DFT results

Formula, Symmetry, System, Theory, Remark, Result
SrCu2O4, No. 69, -, r²SCAN+U, -, crystal density 4.75 g/cm^3; decomposition energy (negative if stable) 20 meV per atom
Mg4ZnCdSe6, C2, -, HSE, -, crystal density 5.033 g/cm^3; ⟨dNN⟩ 2.703 Å; lattice constant a 6.716 Å; unit cell dimension b 11.62 Å; c 6.722 Å; angle β between the conventional lattice vectors a and c 109.6 degrees
Ta2Mn3Ir, No. 194, -, r²SCAN, -, crystal density 13.79 g/cm^3; decomposition energy (negative if stable) 31 meV per atom; atomization energy per atom 5.75 eV per atom; total DOS at the Fermi energy 0.86 per eV per atom
RbAuPo, No. 51, -, r²SCAN+rVV10, -, crystal density 7.34 g/cm^3; decomposition energy (negative if stable) -7 meV per atom; atomization energy per atom 2.97 eV per atom
Mo6Ni22Zr72 metallic glass, -, -, r²SCAN, a learned potential made the glass, mass per unit volume 7.056 g/cm^3; CN_avg 12.387; avg. bond length 3.053 Å; per-atom formation energy -0.079 eV per atom
Ni0.25Zn0.75TiO3, No. 148, randomly substituted solid solution, r²SCAN+U, -, crystal density 5.16 g/cm^3; relative volume deviation from Vegard's law 0.0 %
FeSeF7, No. 4, -, r²SCAN+U+rVV10, -, crystal density 3.52 g/cm^3; decomposition energy (negative if stable) 16 meV per atom
Cs15NaPd8I16Cl32, No. 8, -, HSEsol, -, crystal density 4.27 g/cm^3; decomposition energy (negative if stable) 11 meV per atom
AgMgGaSe3, No. 9, -, r²SCAN, -, crystal density 4.76 g/cm^3; decomposition energy (negative if stable) 19 meV per atom; atomization energy per atom 3.33 eV per atom
amorphous Si95Zr5 oxynitride with 95% N, -, -, r²SCAN+rVV10, a learned potential made the glass, volumetric mass density 3.19 g/cm^3
Mg3Rh2Sb4, P-3m1, -, r²SCAN+rVV10, -, crystal density 6.47 g/cm^3; decomposition energy (negative if stable) 84 meV per atom; atomization energy per atom 3.60 eV per atom; total DOS at the Fermi energy 0.23 per eV per atom
Fe2TcO5, No. 165, -, r²SCAN+U, -, crystal density 5.74 g/cm^3; decomposition energy (negative if stable) 79 meV per atom
Ga4Se3S, No. 186, -, r²SCAN+rVV10, -, crystal density 4.78 g/cm^3; decomposition energy (negative if stable) 8 meV per atom; atomization energy per atom 3.61 eV per atom
Ge2SnS3, No. 164, -, GGA-PBEsol, -, crystal density 4.863 g/cm^3; ⟨dNN⟩ 2.713 Å; lattice constant a 3.859 Å; c 9.536 Å; mean bond length between the Ge site and its 6 nearest neighbours 2.687 Å
TlPb2Br5, No. 140, -, r²SCAN+rVV10, -, crystal density 6.89 g/cm^3; decomposition energy (negative if stable) -13 meV per atom; atomization energy per atom 3.04 eV per atom
CaMn2Co5, R-3m, -, r²SCAN, -, crystal density 6.11 g/cm^3; decomposition energy (negative if stable) 156 meV per atom; atomization energy per atom 3.98 eV per atom; total DOS at the Fermi energy 0.49 per eV per atom